Calculated properties

Q: What does DFT-HSE06 give for N substituting for C (NC) in 3C-carborundum in F-43m (remark: shallow levels aren't counted)?
A: The charge state stable across the entire band gap is 1 e.